Calculated properties

formula, symmetry, functional, remark, result
GaCrTe₃, P2₁/m, r2SCAN+rVV10, -, electron effective mass 1.60 electron masses
rhombohedral LaAlO₃ (0001) covered by hexagonal SrPd₅ (0001), -, r2SCAN+rVV10 with HSE06 band edges, this method failed a lab check: a barrier's change between two metals on one substrate, electron barrier 2.16 eV; hole barrier 3.09 eV